Formula, Theory, Remark, W_sep [J m⁻²]
bcc Nb(110)/fluorite CaF2(111) interface, r2SCAN+rVV10, this method failed a lab check: work of separation, 0.540